formula; space group; theory; result
Ag₂GeSiTe₄; Fmm2, orthorhombic; HSE06 + SOC; "Seebeck coefficient along a at zero doping and T = 300 K -45 μV K⁻¹; Seebeck coefficient along a at zero doping and T = 600 K -33 μV K⁻¹; Seebeck coefficient along a at zero doping and T = 900 K -38 μV K⁻¹; Seebeck tensor component Sbb at room temperature without doping -512 μV K⁻¹; Seebeck tensor component Sbb at 600 K without doping -254 μV K⁻¹; Seebeck tensor component Sbb at 900 K without doping -150 μV K⁻¹"
C₈HCsN₄O₂; P1̄, triclinic; r2SCAN + SOC; "Seebeck coefficient along the most conductive principal axis at 900 K without doping 969 μV K⁻¹; intrinsic Seebeck coefficient along the second most conductive axis at 900 K -110 μV K⁻¹; intrinsic Seebeck coefficient along the least conductive principal axis at 900 K 742 μV K⁻¹"